Simulation summary

r²SCAN run on Sn3Pb2Si3 (P3m1), -0.5% biaxial strain in the (10-10) plane finished: lowest zone-center optical phonon frequency (negative if imaginary) = 29.77 cm⁻¹
r²SCAN run on HgB4O7 (Pmn21), at 600 K finished: lattice thermal conductivity along the a axis within a single 100 nm grain = 3.1 W/(m K), b-axis κph within one 100 nm crystallite = 4.8 W/(m K), intragrain lattice thermal conductivity along c for a grain size of 100 nm = 4.7 W/(m K)
r²SCAN run on Sr2Pd2Au15 (R-3m) finished: electric field gradient Vzz at Sr = 1.87 ×10²¹ V/m², Sr-site field-gradient asymmetry parameter = 0.00, Sr NQCC (absolute value) = 13.8 MHz, highest zero-field quadrupole resonance frequency of the Sr nuclei = 2.30 MHz, electric field gradient Vzz at Pd = 3.02 ×10²¹ V/m², Pd-site field-gradient asymmetry parameter = 0.00
r²SCAN with HSE06 band edges run on CdZn4Se5 (R3m), interstitial Se finished: spectral width of the emission at T = 300 K (e⁻ capture, initial q = +1) = 0.28 eV
r²SCAN+U run on LaY3Ti4O12 (Pm) finished: average atomic basin volume of lanthanum from Bader analysis = 17.1 Å^3, average atomic basin volume of yttrium from Bader analysis = 12.3 Å^3, average atomic basin volume of titanium from Bader analysis = 7.8 Å^3, average atomic basin volume of oxygen from Bader analysis = 12.7 Å^3
r²SCAN+rVV10 run on Ca6RhTe2 (P-62m) finished: G-modulus = 22.7 GPa, elastic modulus = 56.4 GPa, negative ratio of transverse to axial strain = 0.24, crystallographic density Dx = 3.73 g/cm3, hydrostatic bulk modulus = 36.6 GPa, universal anisotropy = 0.26
PET-MAD-S 1.6 (machine-learned potential) run on TaTi (P4/nmm), 4 + 4 superlattice finished: atomic volume = 17.7 A^3/atom
r²SCAN run on HfTa2AlC2 (P63/mmc) finished: single-crystal elastic constant C11 = 422 GPa, single-crystal elastic constant C12 = 106 GPa, single-crystal elastic constant C13 = 130 GPa, single-crystal elastic constant C33 = 367 GPa, single-crystal elastic constant C44 = 170 GPa
G₀W₀@HSE06 run on Cs2HgSn (Cmcm), start: HSE06 finished: minimum direct energy gap Eg from HSE06-based G₀W₀ = 0.96 eV, difference between the lowest direct and fundamental band gaps (E_dir − Eg) from G₀W₀ on top of HSE06 = 0.00 eV
r²SCAN run on PdGe on 6H-SiC(0001) finished: areal energy density of the interface = 1.60 J/m2
HSE run on stannite Cu2CdGeSe4 (I-42m) (remark: doubtful) finished: calculated largest gap near EF = 0.900 eV [experiment: band gap = 1.29 eV (α, stannite type)]
GGA-PBEsol run on Ru2Ni9As (P4/mmm) finished: E_f = 0.04 eV per atom
r²SCAN run on Ca3PtIn5 (P-62m) finished: nearest-neighbour bond length d(Pt–In) = 2.82 angstrom, shortest In–In bond length = 3.08 angstrom, nearest-neighbour bond length d(Ca–Pt) = 3.10 angstrom
r²SCAN run on CaV4S8 (Cm) finished: average Ca Bader charge = 1.55 e, average V Bader charge = 1.56 e, average S Bader charge = -0.97 e
r²SCAN run on Sc6MgHf2 (P-6m2) finished: maximum spin moment within an atomic sphere = 0.60 Bohr magnetons, mean spin splitting ⟨ΔEs⟩ of the filled bands (topmost 1 eV) = 0.007 eV, average spin splitting within 1 eV above the conduction band minimum = 0.005 eV, maximum spin polarisation of the current = 0.0 %, ΔE (lowest non-altermagnetic order minus lowest altermagnetic order) = -0.8 meV per magnetic atom
rVV10 run on CClP (I4mm), at 1.5 GPa finished: calculated bandgap energy = 2.33 eV
r²SCAN run on VNiRh2 (R-3m) finished: g(EF) = 0.64 per eV per atom
r²SCAN run on Ca2Pd3AgGe4 (P-4m2) finished: interband contribution to ε2 at 0.5 eV = 76, interband contribution to ε2 at 0.75 eV = 45, interband contribution to ε2 at 1 eV = 33, interband contribution to ε2 at 1.25 eV = 24, interband contribution to ε2 at 1.5 eV = 18, interband contribution to ε2 at 2 eV = 8.7
r²SCAN run on InGa6As5Sb2 (Imm2), -2% biaxial strain in the (001) plane finished: calculated bandgap energy = 0.17 eV
r²SCAN run on MgCoGa2 (P21/c) (remark: metallic, and in good metals electrons carry most of the heat) finished: ratio of bulk to shear moduli (K/G) = 1.59, longitudinal acoustic velocity = 5.39 km s⁻¹, shear wave velocity = 3.15 km s⁻¹, Debye sound velocity vD = 3.50 km s⁻¹, Debye temp. = 423 K, amorphous limit of the lattice thermal conductivity = 1.1 W/(m K)
r²SCAN+rVV10 run on AlGeSe3 (P-31m) finished: E_f = -0.62 eV per atom
GGA-PBEsol run on ZnHg4SSeTe3 (Cm) finished: lowest zone-center optical phonon frequency (negative if imaginary) = 19.81 cm⁻¹
r²SCAN+rVV10 run on tetragonal Cu2CdGeSe4(001) grown on tetragonal InPS4(100) finished: work of separation W_sep = 0.23 J/m2, d_min (film–substrate) = 2.24 angstrom, interfacial dipole energy = 0.36 eV
r²SCAN run on MoIr2 (Pnma) finished: bulk modulus B = 350 GPa
r²SCAN run on Ca2Sn3 (Cmce) finished: Sn 5s orbital occupancy per atom = 1.6, centre of gravity of the occupied Sn 5s states with respect to the Fermi energy = -7.20 eV, Sn 5p orbital occupancy per atom = 3.2, centre of gravity of the occupied Sn 5p states with respect to the Fermi energy = -2.53 eV
r²SCAN run on ScCoAl3 (Pnma) finished: average atomic basin volume of scandium from Bader analysis = 12.6 Å^3, average atomic basin volume of cobalt from Bader analysis = 30.3 Å^3, average atomic basin volume of aluminum from Bader analysis = 12.6 Å^3
r²SCAN run on RbAlW2O8 (P-3m1) finished: Al NQCC (absolute value) = 0.171 MHz, highest zero-field quadrupole resonance frequency of the Al nuclei = 0.051 MHz, electric field gradient Vzz at W = 6.32 ×10²¹ V/m², W-site field-gradient asymmetry parameter = 0.00
r²SCAN run on ScNi4Ge2 (P42/mnm) finished: unscreened intraband plasma energy = 3.29 eV, lowest bare plasma energy over all polarisations = 2.88 eV, lowest plasmon energy ħω_pl = 17.95 eV, negative of the ratio of the real to the imaginary part of the permittivity at 633 nm = 0.37, solar absorptance of an opaque sample = 39 %, T_vis of a 10 nm film = 30 %
BEEF-vdW run on Au2Ag (I4/mmm), (001) surface, 6.1 Å film finished: near-Fermi-level density of states (DOS, window half-width ≈ 0.2 eV) = 0.355 states/eV per atom
HSE run on CoPtTaO6 (P42nm) finished: calculated smallest direct gap = 2.85 eV, calculated band-gap energy (incl. SOC) = 2.66 eV
r²SCAN+U run on MnSeO3 (Pnma) finished: E_f = -1.44 eV per atom [experiment: MnSeO3 (amorphous): formation enthalpy = -165.9 kcal/mol (298 K, solution calorimetry)]
r²SCAN run on Ba3WO6 (Fm-3m) finished: electric field gradient Vzz at W = 0.00 ×10²¹ V/m², electric field gradient Vzz at O = -1.83 ×10²¹ V/m², O-site field-gradient asymmetry parameter = 0.00, O NQCC (absolute value) = 1.13 MHz, highest zero-field quadrupole resonance frequency of the O nuclei = 0.339 MHz